Task: estimate the r2SCAN shifted to the HSE06 gap + spin-orbit coupling result for CsRbCdPb [P21/m].
Answer: theoretical absorption edge offset above E_g 0.27 eV, direct optical absorption onset E_onset at 10 μm⁻¹ 1.33 eV, direct absorption coefficient at 589 nm 61 per μm and ideal PCE at 0.5 μm absorber thickness (direct transitions only) 12.4 %

Q: What does r2SCAN+rVV10 shifted to the HSE06 gap give for Sr4BiNTe [Cmcm]?
A: The theoretical absorption edge offset above E_g is 0.55 eV, the direct optical absorption onset E_onset at 10 μm⁻¹ is 2.48 eV, the direct absorption coefficient at 589 nm is 5.3 per μm and the ideal PCE at 0.5 μm absorber thickness (direct transitions only) is 20.5 %.

Task: estimate the r2SCAN+rVV10 shifted to the HSE06 gap result for CsNaRuCl6 [C2].
Answer: theoretical absorption edge offset above E_g 0.04 eV, direct optical absorption onset E_onset at 10 μm⁻¹ 3.07 eV, direct absorption coefficient at 589 nm 0.25 per μm and ideal PCE at 0.5 μm absorber thickness (direct transitions only) 9.3 %

Task: estimate the r2SCAN+U shifted to the HSE06 gap result for CdIn2UCl8 [P2/m].
Answer: theoretical absorption edge offset above E_g 0.57 eV, direct optical absorption onset E_onset at 10 μm⁻¹ 4.15 eV, direct absorption coefficient at 589 nm 0.00 per μm and ideal PCE at 0.5 μm absorber thickness (direct transitions only) 8.6 %